Simulation summary

Compound; Space group; System; Functional; Result
Ca4Ag; I4/m, tetragonal; -; DFT (PBEsol); lowest optical-branch frequency at the BZ center (negative for an imaginary mode) 74.77 cm⁻¹
Hg2CdZnTe4; I-4, tetragonal; -; DFT (r2SCAN); "lowest optical-branch frequency at the BZ center (negative for an imaginary mode) 23.82 cm⁻¹; direction-averaged lattice contribution to the thermal conductivity at 300 K 1.160 W m-1 K-1; in-plane (⊥ c) lattice thermal conductivity at 300 K 1.188 W m-1 K-1; κL along the c axis at 300 K 1.102 W m-1 K-1; average lattice thermal conductivity of the isotopically pure crystal at 300 K 1.162 W m-1 K-1"
LiAlSe2; I-42d, tetragonal; -; DFT (PBEsol); "lowest optical-branch frequency at the BZ center (negative for an imaginary mode) 71.90 cm⁻¹; mean clamped-ion dielectric constant 5.111; isotropically averaged refractive index n(λ → ∞) 2.261; birefringence (ne − no) 0.051"
Na3EuBi2S6; C2/m; -; DFT (r2SCAN); lowest optical-branch frequency at the BZ center (negative for an imaginary mode) 48.92 cm⁻¹
NbCoSn; F-43m, cubic; -; DFT-LDA; lowest optical-branch frequency at the BZ center (negative for an imaginary mode) 217.9 cm⁻¹
CaScCu2Pb2; P-3m1, trigonal; ε_biax = +1.5% in the (0001) plane; DFT-LDA; lowest optical-branch frequency at the BZ center (negative for an imaginary mode) 60.61 cm⁻¹